Nb3Au on β-Ga2O3(001) by r2SCAN with HSE06 band edges (remark: this method failed its lab check) -> E_c − E_F at the interface 0.05 eV, E_F − E_v at the interface 4.13 eV
cubic Ag2O(100) covered by B1 TbTe(100) by r2SCAN+rVV10 with HSE06 band edges (remark: this method failed a lab check: a barrier's change between two metals on one substrate; 4f levels left out) -> E_c − E_F at the interface -0.06 eV, E_F − E_v at the interface 1.09 eV
cubic C(110) covered by cubic Ti2C(110) by r2SCAN+rVV10 with HSE06 band edges (remark: this method failed a lab check: a barrier's change between two metals on one substrate) -> E_c − E_F at the interface 4.36 eV, E_F − E_v at the interface 0.95 eV
In(101)/CdF2(110) interface by r2SCAN+rVV10 with HSE06 band edges -> E_c − E_F at the interface 0.234 eV
Sc3Si5/Si(110) interface, with segregated Zn by r2SCAN with HSE06 band edges (remark: this method failed its lab check) -> E_c − E_F at the interface 0.38 eV, E_F − E_v at the interface 0.74 eV
Ni2Ge/c-BN(110) interface by r2SCAN with HSE06 band edges (remark: this method failed its lab check) -> E_c − E_F at the interface 2.75 eV, E_F − E_v at the interface 3.03 eV
Au(111)/K-terminated KMgF3(001) interface by r2SCAN+rVV10 with HSE06 band edges -> E_c − E_F at the interface 6.09 eV
amorphous Al0.5Y0.5O1.09N0.27 on 4H-SiC by r2SCAN with hybrid band edges (remark: a learned potential made the glass; this method failed a lab check: barrier for electrons) -> conduction-edge offset (Al0.5Y0.5O1.09N0.27 relative to 4H-SiC) 0.501 eV
Sn(100)/InTaO4(010) interface by r2SCAN+rVV10 with HSE06 band edges -> E_c − E_F at the interface 1.66 eV
cubic GeTe(100) covered by orthorhombic CuSe2(101) by r2SCAN+rVV10 with HSE06 band edges (remark: this method failed a lab check: a barrier's change between two metals on one substrate) -> E_c − E_F at the interface 0.63 eV, E_F − E_v at the interface -0.35 eV
cubic MgS(100) covered by trigonal Ta2C(0001) by r2SCAN+rVV10 with HSE06 band edges (remark: this method failed a lab check: a barrier's change between two metals on one substrate) -> E_c − E_F at the interface 0.22 eV, E_F − E_v at the interface 3.61 eV
Eu on CdZnTe2(110) by r2SCAN with HSE06 band edges (remark: this method failed a lab check: a barrier's change between two contacts on one III–V crystal; this method failed a lab check: a barrier's change between two nitrides or other such compounds on Si or Ge) -> E_c − E_F at the interface 0.0500 eV, E_F − E_v at the interface 1.43 eV
Re(0001) on AlN(10−10) (wurtzite structure) by r2SCAN+rVV10 with HSE06 band edges -> E_c − E_F at the interface 2.94 eV
TiB2 on 4H-SiC(0001) by r2SCAN with HSE06 band edges (remark: this method failed its lab check) -> E_c − E_F at the interface 0.88 eV, E_F − E_v at the interface 2.26 eV
1L-MoSe2/a-Si0.7Ba0.3O1.03N0.44 interface by r2SCAN with hybrid band edges (remark: a learned potential made the glass; this method failed its lab check) -> conduction-edge offset (Si0.7Ba0.3O1.03N0.44 relative to MoSe2) 2.381 eV
Pt(111)/Nb2O5(110) interface by r2SCAN+rVV10 with HSE06 band edges -> E_c − E_F at the interface 1.74 eV
PdSn/ZnO(000-1) interface by r2SCAN with HSE06 band edges (remark: this method failed its lab check) -> E_c − E_F at the interface 0.34 eV, E_F − E_v at the interface 2.16 eV
monoclinic YTaO4(11-1) covered by hexagonal VB2(10-12), coincidence cell 2 by r2SCAN+rVV10 with HSE06 band edges (remark: this method failed a lab check: a barrier's change between two metals on one substrate) -> E_c − E_F at the interface 1.55 eV, E_F − E_v at the interface 4.08 eV
NiSb/Ge(111) interface by r2SCAN with HSE06 band edges (remark: this method failed its lab check) -> E_c − E_F at the interface 0.63 eV, E_F − E_v at the interface 0.03 eV
LaGe/GaN(10-10) interface by r2SCAN with HSE06 band edges (remark: this method failed its lab check) -> E_c − E_F at the interface 1.01 eV, E_F − E_v at the interface 2.14 eV
hexagonal BeO(10-10) covered by hexagonal NbN(10-11), coincidence cell 2 by r2SCAN+rVV10 with HSE06 band edges (remark: this method failed a lab check: a barrier's change between two metals on one substrate) -> E_c − E_F at the interface 4.70 eV, E_F − E_v at the interface 4.90 eV
Si/a-Si0.9Be0.1O1.9 interface by r2SCAN with hybrid band edges (remark: a learned potential made the glass; this method failed its lab check) -> conduction-edge offset (Si0.9Be0.1O1.9 relative to Si) 3.124 eV, valence-edge offset (hole barrier) 5.275 eV
monoclinic AlNbO4(110) covered by tetragonal WB(001) by r2SCAN+rVV10 with HSE06 band edges (remark: this method failed a lab check: a barrier's change between two metals on one substrate) -> E_c − E_F at the interface 1.28 eV, E_F − E_v at the interface 3.83 eV
I4/mmm La2BiO2(103) on Fm-3m Rb2Te(110) by r2SCAN+rVV10 with HSE06 band edges (remark: this method failed a lab check: a barrier's change between two metals on one substrate) -> E_c − E_F at the interface 0.704 eV, E_F − E_v at the interface 1.82 eV
α-Li3N(10-10) covered by cubic TiW(110) [bcc (110)] by r2SCAN+rVV10 with HSE06 band edges (remark: this method failed a lab check: a barrier's change between two metals on one substrate) -> E_c − E_F at the interface 0.115 eV, E_F − E_v at the interface 1.89 eV
Re/CdS(10-10) interface by r2SCAN with HSE06 band edges (remark: this method failed a lab check: a barrier's change between two contacts on one III–V crystal; this method failed a lab check: a barrier's change between two nitrides or other such compounds on Si or Ge) -> E_c − E_F at the interface 0.0558 eV, E_F − E_v at the interface 2.11 eV
Ta2Se/1L-WS2 contact by r2SCAN+rVV10 with HSE06 band edges (remark: this method failed a lab check: a barrier's change between two contacts, against spectra) -> E_c − E_F at the interface 0.238 eV, E_F − E_v at the interface 1.828 eV
hexagonal AlN(11-20) covered by MgCu2-type NdPt2(111) by r2SCAN+rVV10 with HSE06 band edges (remark: this method failed a lab check: a barrier's change between two metals on one substrate; 4f levels left out) -> E_c − E_F at the interface 2.53 eV, E_F − E_v at the interface 3.11 eV
monoclinic Al2O3(100) covered by hexagonal MoP(10-11) by r2SCAN+rVV10 with HSE06 band edges (remark: this method failed a lab check: a barrier's change between two metals on one substrate) -> E_c − E_F at the interface 2.50 eV, E_F − E_v at the interface 4.14 eV
I4/mmm WSi2(101) on Pnma YF3(010) by r2SCAN+rVV10 with HSE06 band edges (remark: this method failed a lab check: a barrier's change between two metals on one substrate) -> E_c − E_F at the interface 4.15 eV, E_F − E_v at the interface 6.16 eV
P63/mmc Er(0001) on C2/m Y2Si2O7(010) by r2SCAN+rVV10 with HSE06 band edges (remark: this method failed a lab check: a barrier's change between two metals on one substrate; 4f levels left out) -> E_c − E_F at the interface 1.76 eV, E_F − E_v at the interface 4.86 eV
tetragonal MgSiAs2(001) covered by cubic Nb3Ge(100) by r2SCAN+rVV10 with HSE06 band edges (remark: this method failed a lab check: a barrier's change between two metals on one substrate) -> E_c − E_F at the interface 0.55 eV, E_F − E_v at the interface 1.20 eV